compound	symmetry	method	mean Bader charge on barium atoms [e]	mean Bader charge on tin atoms [e]	mean Bader charge on tellurium atoms [e]	mean Bader charge on sulfur atoms [e]
monoclinic Ba2SnTe2S2	P21/m	r2SCAN+rVV10	1.48	1.10	-0.87	-1.16